{"compound": "CaZn2Al2", "space_group": "I4/mmm", "system": "(001) surface, ending in Ca over Zn", "method": "r²SCAN", "work function Φ [eV]": 2.88}
{"compound": "Mg4La2IrRh", "space_group": "Amm2", "system": "(010) surface, 8.3 Å film", "method": "optB88-vdW", "work function Φ [eV]": 3.42}
{"compound": "Sc5WRu6", "space_group": "Cmmm", "system": "(100) surface, ending in Sc5WRu6 over Sc5WRu6", "method": "r²SCAN", "work function Φ [eV]": 4.08}
{"compound": "Nb2Co", "system": "(101)-oriented slab, ≈10 Å thick, Co → Mn substitution at the outermost Co sites", "method": "HSE", "work function Φ [eV]": 4.17}
{"compound": "Ru4CoAl5", "space_group": "P4/mmm", "system": "(110) surface, 6.3 Å film", "method": "r²SCAN+rVV10", "work function Φ [eV]": 4.86}
{"compound": "ErZrSb", "space_group": "I4/mmm, tetragonal", "system": "(110) surface plane, outermost layer ErSb, subsurface Zr", "method": "r²SCAN", "work function Φ [eV]": 3.55}
{"compound": "HfNbInC", "space_group": "P-3m1, trigonal", "system": "(11-20) surface plane, slab thickness = 8.1 Å", "method": "GGA-PBEsol", "work function Φ [eV]": 3.52}
{"compound": "TlCu4Se3", "space_group": "P4/mmm, tetragonal", "system": "(100) surface plane, outermost layer a half-occupied layer of Cu2Se2, subsurface TlCu2Se", "method": "r²SCAN", "work function Φ [eV]": 5.23}
{"compound": "Fe3Co", "space_group": "P4/mmm, tetragonal", "system": "(001) surface plane, outermost layer 2 Fe, subsurface FeCo", "method": "r²SCAN", "work function Φ [eV]": 3.72}
{"compound": "Ti5Os", "space_group": "Cmmm, orthorhombic", "system": "(010) surface plane", "method": "r²SCAN", "work function Φ [eV]": 4.34}
{"compound": "SrSbAs", "space_group": "P21/m, monoclinic", "system": "(001) surface plane, outermost layer a half-occupied layer of Sr, subsurface As", "method": "r²SCAN+rVV10", "work function Φ [eV]": 2.38}
{"compound": "CaY4Ag5", "space_group": "P4/mmm, tetragonal", "system": "(001) surface plane, outermost layer a half-occupied layer of Ca, subsurface Ag", "method": "r²SCAN", "work function Φ [eV]": 2.41}
{"compound": "SrNiAgGe", "space_group": "P4/nmm, tetragonal", "system": "(100) surface plane, slab thickness = 7.9 Å", "method": "vdW-DF3-opt2", "work function Φ [eV]": 3.19}
{"compound": "SrZnGa", "space_group": "Imm2", "system": "(100) surface, 9.2 Å film", "method": "BEEF-vdW", "work function Φ [eV]": 3.52}
{"compound": "SrAg2Au", "space_group": "I4/mmm, tetragonal", "system": "(103) surface plane", "method": "GGA-PBEsol", "work function Φ [eV]": 3.08}
{"compound": "LaRhP", "space_group": "I41md, tetragonal", "system": "(001) surface plane, outermost layer a half-occupied layer of La, subsurface P", "method": "r²SCAN", "work function Φ [eV]": 2.22}